Crystal	Symmetry	Functional	Result
(H3O)2TiF6	P321	r2SCAN+rVV10	unit cell volume 136.3 Å³; number of atoms in the cell 15; volume per atom 9.090 Å³
Al2B3As4P	Cm	PBEsol	unit cell volume 329.8 Å³; number of formula units Z 2
AuPd2In	P4/mmm	r2SCAN	unit cell volume 66.70 Å³; number of formula units Z 1
Sr2ZrBiO6	P21/c	PBEsol	unit cell volume (Z = 2) 291.3 Å³
Re2Si	Pnma	r2SCAN	unit cell volume 165.1 Å³; number of atoms in the cell 12
RbFeTe2	C2/c	MACE-MPA-0 (machine-learned potential)	unit cell volume 561.8 Å³; number of formula units Z 4; volume per atom 35.12 Å³
C6H14N4S2	P-1	r2SCAN+rVV10	unit cell volume (52 atoms) 517.4 Å³
Sr2MgWO6	I4/m	PBEsol	unit cell volume 246.0 Å³; number of atoms in the cell 20; volume per atom 12.30 Å³
NaAuO	Cmme	r2SCAN	unit cell volume (12 atoms) 221.7 Å³
CdZn2V6O12	I-4	r2SCAN+U	unit cell volume 925.7 Å³; number of atoms in the cell 84
Ru2IrZn6Pd3	Cmmm	HSE06	unit cell volume 331.0 Å³; number of atoms in the cell 24
Cs4BeAs2	R-3m	r2SCAN	unit cell volume (hexagonal axes, Z = 3) 912.8 Å³
MnCo2AuN	P4/mmm	LDA	unit cell volume 53.23 Å³; number of atoms in the cell 5; volume per atom 10.65 Å³
Zr2Ti2Ru3N7	R3m	HSE06	unit cell volume (hexagonal axes, Z = 3) 426.2 Å³; volume per atom 10.15 Å³
alpha-GaPO4	-	MACE-MPA-0 (machine-learned potential)	unit cell volume 247.9 Å³; number of formula units Z 3
LaPdSi2	Cmcm	HSE06	unit cell volume (Z = 4) 311.5 Å³; volume per atom 19.47 Å³
Cs3KAu2P2	Pm	r2SCAN	unit cell volume 269.9 Å³; number of formula units Z 1
ordered SnGeS1.5Se1.5	C2/m	rev-vdW-DF2	unit cell volume 462.5 Å³; number of atoms in the cell 20
Pr3Sn	Pm-3m	r2SCAN	unit cell volume (4 atoms) 124.1 Å³
Re2O3	R-3c	PBE	unit cell volume (hexagonal axes, Z = 6) 318.0 Å³
BaPtF6	R-3	PBE	unit cell volume (hexagonal axes) 367.9 Å³; number of atoms in the cell 24
Sc4Pt2Au	R-3m	r2SCAN	unit cell volume (hexagonal axes, 21 atoms) 419.8 Å³
CoNi2IrAl4	Pmmm	r2SCAN	unit cell volume 96.86 Å³; number of atoms in the cell 8
Sn9C	R3m	LDA	unit cell volume (hexagonal axes, Z = 3) 913.0 Å³
FeCo3	R-3m	SevenNet-0 (machine-learned potential)	unit cell volume (hexagonal axes, 12 atoms) 119.9 Å³
AgCuSnBi	P3m1	MACE-MPA-0 (machine-learned potential)	unit cell volume (Z = 1) 92.53 Å³
BeZnSe2	Pmc21	HSE06	unit cell volume (Z = 2) 159.3 Å³
NiSn3P4	I-42m	LDA	unit cell volume (Z = 2) 358.5 Å³
Tb2Mg3Ni3	Cmmm	PBEsol	unit cell volume (Z = 2) 309.3 Å³
TaNiTe5	Cmcm	r2SCAN+rVV10	unit cell volume (28 atoms) 747.6 Å³
L10 AuCu	P4/mmm	vdW-DF-cx	unit cell volume 28.74 Å³; number of atoms in the cell 2
1T-HfSe2	P-3m1	LDA	unit cell volume 69.85 Å³; number of formula units Z 1